When PdCuZn2 (P4/mmm, no. 123) is calculated with r2SCAN meta-GGA, the convex hull distance ΔE_hull is 22 meV atom⁻¹, the E_coh is 3.07 eV per atom, the DOS at E_F is 0.31 per eV per atom, the unrenormalized Sommerfeld coefficient γ_0 is 2.92 mJ/(mol K²) and the density is 9.44 g/cm3.

We ran r²SCAN+rVV10 on RbFeCrTe3 (P2_1/m, no. 11) and found that its convex hull distance ΔE_hull is 11 meV atom⁻¹, its E_coh is 3.42 eV per atom, its DOS at E_F is 0.19 per eV per atom, its unrenormalized Sommerfeld coefficient γ_0 is 2.64 mJ/(mol K²), its density is 5.34 g/cm3 and its formation energy with SOC is -0.576 eV per atom.

When Zr2NiAs (Amm2, no. 38) is calculated with r2SCAN meta-GGA, the convex hull distance ΔE_hull is 28 meV atom⁻¹, the E_coh is 5.63 eV per atom, the DOS at E_F is 0.72 per eV per atom, the unrenormalized Sommerfeld coefficient γ_0 is 6.80 mJ/(mol K²) and the density is 7.45 g/cm3.

When Mg3Pd5 (Pbam, no. 55) is calculated with r2SCAN meta-GGA, the convex hull distance ΔE_hull is 0.0 meV atom⁻¹, the E_coh is 3.83 eV per atom, the DOS at E_F is 0.27 per eV per atom, the unrenormalized Sommerfeld coefficient γ_0 is 5.20 mJ/(mol K²) and the density is 8.18 g/cm3.

When VIrSi (P-6m2) is calculated with r2SCAN meta-GGA, the convex hull distance ΔE_hull is 136 meV atom⁻¹, the E_coh is 6.15 eV per atom, the DOS at E_F is 0.64 per eV per atom, the unrenormalized Sommerfeld coefficient γ_0 is 4.50 mJ/(mol K²), the density is 11.02 g/cm3 and the formation energy with SOC is -0.659 eV per atom.

We ran r²SCAN+rVV10 on AuGaBr5 (C2/c, no. 15) and found that its convex hull distance ΔE_hull is 47 meV atom⁻¹, its E_coh is 2.58 eV per atom, its DOS at E_F is 0.05 per eV per atom, its unrenormalized Sommerfeld coefficient γ_0 is 0.84 mJ/(mol K²), its density is 5.08 g/cm3 and its formation energy with SOC is -0.533 eV per atom.

We ran r2SCAN meta-GGA on La2CoNi (Amm2, no. 38) and found that its convex hull distance ΔE_hull is 89 meV atom⁻¹, its E_coh is 4.39 eV per atom, its DOS at E_F is 0.66 per eV per atom, its unrenormalized Sommerfeld coefficient γ_0 is 6.24 mJ/(mol K²) and its density is 6.81 g/cm3.

We ran r2SCAN meta-GGA on YScAl (Cmcm, no. 63) and found that its convex hull distance ΔE_hull is 37 meV atom⁻¹, its E_coh is 4.23 eV per atom, its DOS at E_F is 0.81 per eV per atom, its unrenormalized Sommerfeld coefficient γ_0 is 5.76 mJ/(mol K²) and its density is 3.70 g/cm3.

When Y2MnCo3Ge4 (P-4m2, no. 115) is calculated with r2SCAN meta-GGA, the convex hull distance ΔE_hull is 58 meV atom⁻¹, the E_coh is 4.62 eV per atom, the DOS at E_F is 0.53 per eV per atom, the unrenormalized Sommerfeld coefficient γ_0 is 12.5 mJ/(mol K²) and the density is 7.12 g/cm3.

We ran r2SCAN meta-GGA on Ba2PdGa7 (P-4m2) and found that its convex hull distance ΔE_hull is 22 meV atom⁻¹, its E_coh is 3.35 eV per atom, its DOS at E_F is 0.47 per eV per atom, its unrenormalized Sommerfeld coefficient γ_0 is 11.1 mJ/(mol K²) and its density is 6.54 g/cm3.

When CaMgAgGa (F-43m, no. 216) is calculated with r2SCAN meta-GGA, the convex hull distance ΔE_hull is 86 meV atom⁻¹, the E_coh is 2.67 eV per atom, the DOS at E_F is 0.47 per eV per atom, the unrenormalized Sommerfeld coefficient γ_0 is 4.44 mJ/(mol K²) and the density is 4.75 g/cm3.

When K2AgPbBr6 (P21/c) is calculated with r²SCAN+rVV10, the convex hull distance ΔE_hull is 24 meV atom⁻¹, the E_coh is 2.90 eV per atom, the DOS at E_F is 0.22 per eV per atom, the unrenormalized Sommerfeld coefficient γ_0 is 5.2 mJ/(mol K²), the density is 4.57 g/cm3 and the formation energy with SOC is -1.178 eV per atom.

When CaPdGa (Pnma) is calculated with r2SCAN meta-GGA, the convex hull distance ΔE_hull is 0.0 meV atom⁻¹, the E_coh is 3.78 eV per atom, the DOS at E_F is 0.57 per eV per atom, the unrenormalized Sommerfeld coefficient γ_0 is 3.99 mJ/(mol K²) and the density is 5.96 g/cm3.

We ran r2SCAN meta-GGA on Pd5CdAs (P4/mmm) and found that its convex hull distance ΔE_hull is 0.0 meV atom⁻¹, its E_coh is 3.91 eV per atom, its DOS at E_F is 0.29 per eV per atom, its unrenormalized Sommerfeld coefficient γ_0 is 4.83 mJ/(mol K²) and its density is 10.57 g/cm3.

When Ca2MgAu3Ga4 (P-4m2, no. 115) is calculated with r2SCAN meta-GGA, the convex hull distance ΔE_hull is 66 meV atom⁻¹, the E_coh is 3.32 eV per atom, the DOS at E_F is 0.45 per eV per atom, the unrenormalized Sommerfeld coefficient γ_0 is 10.7 mJ/(mol K²), the density is 7.94 g/cm3 and the formation energy with SOC is -0.589 eV per atom.

We ran r2SCAN meta-GGA on Sr2PtInO6 (P2_1/c, no. 14) and found that its convex hull distance ΔE_hull is 8 meV atom⁻¹, its E_coh is 4.83 eV per atom, its DOS at E_F is 0.50 per eV per atom, its unrenormalized Sommerfeld coefficient γ_0 is 11.8 mJ/(mol K²), its density is 7.33 g/cm3 and its formation energy with SOC is -1.977 eV per atom.

We ran r2SCAN meta-GGA on CrMn3N (Pmn21) and found that its convex hull distance ΔE_hull is 92 meV atom⁻¹, its E_coh is 3.85 eV per atom, its DOS at E_F is 0.55 per eV per atom, its unrenormalized Sommerfeld coefficient γ_0 is 6.50 mJ/(mol K²) and its density is 6.18 g/cm3.

When CrMnSb2 (P-3m1, no. 164) is calculated with r2SCAN meta-GGA, the convex hull distance ΔE_hull is 5 meV atom⁻¹, the E_coh is 3.14 eV per atom, the DOS at E_F is 0.36 per eV per atom, the unrenormalized Sommerfeld coefficient γ_0 is 3.36 mJ/(mol K²), the density is 6.71 g/cm3 and the formation energy with SOC is -0.186 eV per atom.

When W4Rh5Zn (P4/mmm, no. 123) is calculated with r2SCAN meta-GGA, the convex hull distance ΔE_hull is 30 meV atom⁻¹, the E_coh is 6.28 eV per atom, the DOS at E_F is 0.45 per eV per atom, the unrenormalized Sommerfeld coefficient γ_0 is 10.6 mJ/(mol K²), the density is 15.2 g/cm3 and the formation energy with SOC is -0.218 eV per atom.

We ran r2SCAN meta-GGA on Gd3Mg3CuGa2 (P-62m, no. 189) and found that its convex hull distance ΔE_hull is 0.0 meV atom⁻¹, its E_coh is 3.40 eV per atom, its DOS at E_F is 0.40 per eV per atom, its unrenormalized Sommerfeld coefficient γ_0 is 8.55 mJ/(mol K²) and its density is 6.12 g/cm3.

When RbK2Te3 (Cmcm) is calculated with r²SCAN+rVV10, the convex hull distance ΔE_hull is 77 meV atom⁻¹, the E_coh is 2.64 eV per atom, the DOS at E_F is 0.28 per eV per atom, the unrenormalized Sommerfeld coefficient γ_0 is 3.90 mJ/(mol K²), the density is 3.50 g/cm3 and the formation energy with SOC is -0.939 eV per atom.

We ran r2SCAN meta-GGA on LiLa2Pt4Si3 (P-4m2, no. 115) and found that its convex hull distance ΔE_hull is 0.0 meV atom⁻¹, its E_coh is 5.76 eV per atom, its DOS at E_F is 0.43 per eV per atom, its unrenormalized Sommerfeld coefficient γ_0 is 10.2 mJ/(mol K²), its density is 10.47 g/cm3 and its formation energy with SOC is -1.132 eV per atom.

When Ca2LaZn2 (P4/mbm) is calculated with r2SCAN meta-GGA, the convex hull distance ΔE_hull is 60 meV atom⁻¹, the E_coh is 2.41 eV per atom, the DOS at E_F is 0.68 per eV per atom, the unrenormalized Sommerfeld coefficient γ_0 is 8.00 mJ/(mol K²) and the density is 4.04 g/cm3.

When Rh3Pt (C2/m) is calculated with r2SCAN meta-GGA, the convex hull distance ΔE_hull is 8 meV atom⁻¹, the E_coh is 5.52 eV per atom, the DOS at E_F is 1.40 per eV per atom, the unrenormalized Sommerfeld coefficient γ_0 is 13.16 mJ/(mol K²), the density is 14.82 g/cm3 and the formation energy with SOC is -0.020 eV per atom.

When Cs3GaPu2Br9 (P-3m1, no. 164) is calculated with r²SCAN+rVV10, the convex hull distance ΔE_hull is 107 meV atom⁻¹, the E_coh is 3.53 eV per atom, the DOS at E_F is 0.39 per eV per atom, the unrenormalized Sommerfeld coefficient γ_0 is 13.7 mJ/(mol K²), the density is 4.69 g/cm3 and the formation energy with SOC is -1.758 eV per atom.

When Y2AgGa (Fm-3m) is calculated with r2SCAN meta-GGA, the convex hull distance ΔE_hull is 22 meV atom⁻¹, the E_coh is 4.01 eV per atom, the DOS at E_F is 0.57 per eV per atom, the unrenormalized Sommerfeld coefficient γ_0 is 5.36 mJ/(mol K²) and the density is 6.29 g/cm3.

We ran r2SCAN meta-GGA on Zr3RhIr2Ga3 (P-62m, no. 189) and found that its convex hull distance ΔE_hull is 0.0 meV atom⁻¹, its E_coh is 5.97 eV per atom, its DOS at E_F is 0.48 per eV per atom, its unrenormalized Sommerfeld coefficient γ_0 is 10.17 mJ/(mol K²), its density is 10.49 g/cm3 and its formation energy with SOC is -0.935 eV per atom.

When La5Pt2Ge5 (C2/m, no. 12) is calculated with r2SCAN meta-GGA, the convex hull distance ΔE_hull is 83 meV atom⁻¹, the E_coh is 5.20 eV per atom, the DOS at E_F is 0.42 per eV per atom, the unrenormalized Sommerfeld coefficient γ_0 is 11.9 mJ/(mol K²), the density is 7.88 g/cm3 and the formation energy with SOC is -0.994 eV per atom.

When Ag6SiO4(SeO4) (I4_1/amd, no. 141) is calculated with r2SCAN meta-GGA, the convex hull distance ΔE_hull is 0.0 meV atom⁻¹, the E_coh is 3.82 eV per atom, the DOS at E_F is 0.018 per eV per atom, the unrenormalized Sommerfeld coefficient γ_0 is 0.6 mJ/(mol K²) and the density is 6.55 g/cm3.

When Y2CoAgC (P4/mmm, no. 123) is calculated with r2SCAN meta-GGA, the convex hull distance ΔE_hull is 0.0 meV atom⁻¹, the E_coh is 5.07 eV per atom, the DOS at E_F is 0.43 per eV per atom, the unrenormalized Sommerfeld coefficient γ_0 is 5.00 mJ/(mol K²) and the density is 6.46 g/cm3.

When ordered Sr0.5Ca0.5Ni (Amm2, no. 38) is calculated with r2SCAN meta-GGA, the convex hull distance ΔE_hull is 86 meV atom⁻¹, the E_coh is 3.30 eV per atom, the DOS at E_F is 0.55 per eV per atom, the unrenormalized Sommerfeld coefficient γ_0 is 2.58 mJ/(mol K²) and the density is 4.25 g/cm3.

We ran r2SCAN meta-GGA on ZrPt6Cd (P4/mmm) and found that its convex hull distance ΔE_hull is 0.0 meV atom⁻¹, its E_coh is 5.83 eV per atom, its DOS at E_F is 0.73 per eV per atom, its unrenormalized Sommerfeld coefficient γ_0 is 13.76 mJ/(mol K²), its density is 17.68 g/cm3 and its formation energy with SOC is -0.694 eV per atom.